Computed values

Calculations on electrons in Mg3CdO4 in Pmmm with HSE06 + SOC yield a maximum power factor divided by relaxation time at 300 K of 2.3 ×10¹⁰ W/(m K² s), a maximum power factor divided by relaxation time at 600 K of 6.4 ×10¹⁰ W/(m K² s) and a maximum power factor divided by relaxation time at 900 K of 12 ×10¹⁰ W/(m K² s).
Calculations on hole carriers in Y2Ag2Te3Se in Cm, No. 8 with HSE06 + SOC yield a maximum power factor divided by relaxation time at 300 K of 3.5 ×10¹⁰ W/(m K² s), a maximum power factor divided by relaxation time at 600 K of 15 ×10¹⁰ W/(m K² s) and a maximum power factor divided by relaxation time at 900 K of 31 ×10¹⁰ W/(m K² s).
With r2SCAN + SOC, we obtain for hole carriers in (NH4)2NaAlF6 in Fm-3m, No. 225 (remark: The holes are so heavy that they may hop rather than move in bands, which the calculation assumes) a maximum power factor divided by relaxation time at 300 K of 19 ×10¹⁰ W/(m K² s), a maximum power factor divided by relaxation time at 600 K of 17 ×10¹⁰ W/(m K² s) and a maximum power factor divided by relaxation time at 900 K of 15 ×10¹⁰ W/(m K² s).
With r2SCAN + SOC, we obtain for hole carriers in rock-salt yttrium arsenide in Fm-3m, No. 225 (remark: The undoped crystal's own electrons and holes change the coefficient by 10 μV/K or more up to 10²⁰ per cm³ at 300 K, up to 10²⁰ at 600 K and up to 10²¹ at 900 K, and the second set's often at heavier doping and lower temperature too. Those values, of which some even have their sign reversed, hang on the overlap, and on giving electrons and holes the same relaxation time. r2SCAN can close a real gap. HSE06 gives these bands no gap) a maximum power factor divided by relaxation time at 300 K of 2.4 ×10¹⁰ W/(m K² s), a maximum power factor divided by relaxation time at 600 K of 7.5 ×10¹⁰ W/(m K² s) and a maximum power factor divided by relaxation time at 900 K of 13 ×10¹⁰ W/(m K² s).
With HSE06 hybrid DFT, we obtain for holes in SrErCuS3 in Cmcm a maximum power factor divided by relaxation time at 300 K of 8.9 ×10¹⁰ W/(m K² s), a maximum power factor divided by relaxation time at 600 K of 26 ×10¹⁰ W/(m K² s) and a maximum power factor divided by relaxation time at 900 K of 40 ×10¹⁰ W/(m K² s).
With r2SCAN + SOC, we obtain for hole carriers in SbS2 in C2/m, No. 12 a maximum power factor divided by relaxation time at 300 K of 16 ×10¹⁰ W/(m K² s), a maximum power factor divided by relaxation time at 600 K of 40 ×10¹⁰ W/(m K² s) and a maximum power factor divided by relaxation time at 900 K of 61 ×10¹⁰ W/(m K² s).
With HSE06 + SOC, we obtain for n-type conduction in Rb2Ba3Cu2Sb2S10 in C2/m, No. 12 a maximum power factor divided by relaxation time at 300 K of 9.9 ×10¹⁰ W/(m K² s), a maximum power factor divided by relaxation time at 600 K of 19 ×10¹⁰ W/(m K² s) and a maximum power factor divided by relaxation time at 900 K of 22 ×10¹⁰ W/(m K² s).
With HSE06 + SOC, we obtain for hole carriers in RbAuBr3 in C2/m, No. 12 a maximum power factor per unit relaxation time (PF/τ) for Seebeck magnitudes ≥ 100 μV/K at 300 K of 13 ×10¹⁰ W/(m K² s).
Calculations on hole carriers in lithium boron nitride (Li3BN2) in P4_2/mnm, No. 136 with r2SCAN + SOC yield a maximum power factor divided by relaxation time at 300 K of 23 ×10¹⁰ W/(m K² s), a maximum power factor divided by relaxation time at 600 K of 42 ×10¹⁰ W/(m K² s) and a maximum power factor divided by relaxation time at 900 K of 59 ×10¹⁰ W/(m K² s).
Calculations on n-type conduction in Cu2In2TeS3 in C2, No. 5 with HSE06 + SOC yield a maximum power factor divided by relaxation time at 300 K of 1.4 ×10¹⁰ W/(m K² s), a maximum power factor divided by relaxation time at 600 K of 3.8 ×10¹⁰ W/(m K² s) and a maximum power factor divided by relaxation time at 900 K of 6.8 ×10¹⁰ W/(m K² s).
With r2SCAN + SOC, we obtain for hole carriers in C12H10Cl2HgN2O4 in P-1, No. 2 a maximum power factor divided by relaxation time at 300 K of 7.4 ×10¹⁰ W/(m K² s), a maximum power factor divided by relaxation time at 600 K of 9.3 ×10¹⁰ W/(m K² s) and a maximum power factor divided by relaxation time at 900 K of 10 ×10¹⁰ W/(m K² s).
With HSE06 + SOC, we obtain for n-type conduction in Li14P2O3N6 in P-3, No. 147 a maximum power factor per unit relaxation time (PF/τ) for Seebeck magnitudes ≥ 100 μV/K at 300 K of 14 ×10¹⁰ W/(m K² s).
Calculations on n-type conduction in silver aluminum selenide (AgAlSe2) in P4_2/m, No. 84 with HSE06 + SOC yield a maximum power factor per unit relaxation time (PF/τ) for Seebeck magnitudes ≥ 100 μV/K at 300 K of 3.7 ×10¹⁰ W/(m K² s) and a maximum power factor per unit relaxation time (PF/τ) for Seebeck magnitudes ≥ 100 μV/K at 600 K of 11 ×10¹⁰ W/(m K² s).
Calculations on holes in Li3AsO4 in Pmn21 with HSE06 + SOC yield a maximum power factor divided by relaxation time at 300 K of 11 ×10¹⁰ W/(m K² s), a maximum power factor divided by relaxation time at 600 K of 16 ×10¹⁰ W/(m K² s) and a maximum power factor divided by relaxation time at 900 K of 16 ×10¹⁰ W/(m K² s).
With HSE06 + SOC, we obtain for n-type conduction in zinc rhodium oxide (ZnRh2O4) in Fd-3m, No. 227 a maximum power factor divided by relaxation time at 300 K of 18 ×10¹⁰ W/(m K² s), a maximum power factor divided by relaxation time at 600 K of 50 ×10¹⁰ W/(m K² s) and a maximum power factor divided by relaxation time at 900 K of 83 ×10¹⁰ W/(m K² s).
With HSE06 + SOC, we obtain for hole carriers in Y3CuGeSe7 in P6_3, No. 173 a maximum power factor divided by relaxation time at 300 K of 4.2 ×10¹⁰ W/(m K² s), a maximum power factor divided by relaxation time at 600 K of 11 ×10¹⁰ W/(m K² s) and a maximum power factor divided by relaxation time at 900 K of 15 ×10¹⁰ W/(m K² s).
Calculations on hole carriers in silver copper sulfide (AgCuS) in Cmcm, No. 63 with HSE06 + SOC yield a maximum power factor per unit relaxation time (PF/τ) for Seebeck magnitudes ≥ 100 μV/K at 300 K of 4.4 ×10¹⁰ W/(m K² s) and a maximum power factor per unit relaxation time (PF/τ) for Seebeck magnitudes ≥ 100 μV/K at 600 K of 23 ×10¹⁰ W/(m K² s).
Calculations on electrons in elpasolite Cs2LiYCl6 in Fm-3m with HSE06 + SOC yield a maximum power factor divided by relaxation time at 300 K of 15 ×10¹⁰ W/(m K² s), a maximum power factor divided by relaxation time at 600 K of 33 ×10¹⁰ W/(m K² s) and a maximum power factor divided by relaxation time at 900 K of 41 ×10¹⁰ W/(m K² s).
With HSE06 + SOC, we obtain for hole carriers in AgCu2NbSe4 in P-42m, No. 111 a maximum power factor divided by relaxation time at 300 K of 9.3 ×10¹⁰ W/(m K² s), a maximum power factor divided by relaxation time at 600 K of 27 ×10¹⁰ W/(m K² s) and a maximum power factor divided by relaxation time at 900 K of 43 ×10¹⁰ W/(m K² s).
Calculations on n-type conduction in LaTiAsO2 in Cmcm, No. 63 with r2SCAN + SOC (remark: The undoped crystal's own electrons and holes change the coefficient by 10 μV/K or more up to 10¹⁹ per cm³ at 300 K, up to 10²⁰ at 600 K and up to 10²⁰ at 900 K, and the second set's often at heavier doping and lower temperature too. Those values hang on the overlap, and on giving electrons and holes the same relaxation time. r2SCAN can close a real gap. HSE06 gives these bands a gap of 0.04 eV) yield a maximum power factor divided by relaxation time at 300 K of 19 ×10¹⁰ W/(m K² s), a maximum power factor divided by relaxation time at 600 K of 37 ×10¹⁰ W/(m K² s) and a maximum power factor divided by relaxation time at 900 K of 44 ×10¹⁰ W/(m K² s).
With HSE06 + SOC, we obtain for n-type conduction in ScGa(BO3)2 in R-3, No. 148 a maximum power factor divided by relaxation time at 300 K of 17 ×10¹⁰ W/(m K² s), a maximum power factor divided by relaxation time at 600 K of 32 ×10¹⁰ W/(m K² s) and a maximum power factor divided by relaxation time at 900 K of 36 ×10¹⁰ W/(m K² s).
With r2SCAN + SOC, we obtain for n-type conduction in Cd2Sn2AsP3 in C2, No. 5 (remark: The undoped crystal's own electrons and holes change the coefficient by 10 μV/K or more up to 10¹⁸ per cm³ at 900 K, and the second set's often at heavier doping and lower temperature too. Those values hang on the gap, and on giving electrons and holes the same relaxation time. r2SCAN usually makes a gap too narrow. HSE06 gives these bands a gap of 0.99 eV) a maximum power factor divided by relaxation time at 300 K of 0.91 ×10¹⁰ W/(m K² s), a maximum power factor divided by relaxation time at 600 K of 2.5 ×10¹⁰ W/(m K² s) and a maximum power factor divided by relaxation time at 900 K of 7.7 ×10¹⁰ W/(m K² s).
Calculations on holes in Ba3MgGe2 in Ibam with r2SCAN + SOC (remark: The undoped crystal's own electrons and holes change the coefficient by 10 μV/K or more up to 10¹⁹ per cm³ at 600 K and up to 10²⁰ at 900 K, and the second set's often at heavier doping and lower temperature too. Those values, of which some even have their sign reversed, hang on the gap, and on giving electrons and holes the same relaxation time. r2SCAN usually makes a gap too narrow. HSE06 gives these bands a gap of 0.46 eV) yield a maximum power factor divided by relaxation time at 300 K of 17 ×10¹⁰ W/(m K² s), a maximum power factor divided by relaxation time at 600 K of 27 ×10¹⁰ W/(m K² s) and a maximum power factor divided by relaxation time at 900 K of 31 ×10¹⁰ W/(m K² s).
Calculations on electrons in BaAg2SnSe2S2 in C2 with HSE06 + SOC yield a maximum power factor divided by relaxation time at 300 K of 2.3 ×10¹⁰ W/(m K² s), a maximum power factor divided by relaxation time at 600 K of 7.8 ×10¹⁰ W/(m K² s) and a maximum power factor divided by relaxation time at 900 K of 11 ×10¹⁰ W/(m K² s).